rVV10 predicts that orthorhombic antimony triselenide has a unit cell volume (20 atoms) of 577.0 Å³ and a volume per atom of 28.85 Å³.
BLYP gives willemite-II Si3N4 in I-43d a unit cell volume of 282.0 Å³ and a number of formula units Z of 4.
DFT (PBEsol) predicts that MnO$_6$Sr$_2$V in No. 123 has a unit cell volume of 110.2 Å³ and a number of formula units Z of 1.
DFT-LDA predicts that CdPbS$_2$ in No. 156 has a unit cell volume (Z = 1) of 111.5 Å³.
DFT (PBEsol) gives NaTlO2 in I41/amd a unit cell volume of 215.3 Å³, a number of atoms in the cell of 16 and a volume per atom of 13.46 Å³.
r2SCAN meta-GGA gives CaSiSnZn$_2$ in No. 119 a unit cell volume (Z = 2) of 206.6 Å³.
rev-vdW-DF2 gives AlAuTiZn in No. 216 a unit cell volume (16 atoms) of 255.5 Å³ and a volume per atom of 15.97 Å³.
r2SCAN meta-GGA predicts that AlIn$_3$P$_2$Sb$_2$ in No. 6 has a unit cell volume (8 atoms) of 227.8 Å³.
r2SCAN meta-GGA gives As$_3$KLa$_2$Pt$_3$ in No. 187 a unit cell volume of 215.4 Å³ and a number of formula units Z of 1.
r2SCAN meta-GGA gives Fe$_7$Mn in No. 225 a unit cell volume (32 atoms) of 398.1 Å³.
HSE06 hybrid DFT gives rosiaite-type strontium metaantimonate a unit cell volume of 130.7 Å³ and a number of atoms in the cell of 9.
r²SCAN+rVV10 gives AlBi2Nd in P-1 a unit cell volume of 2230 Å³ and a number of atoms in the cell of 80.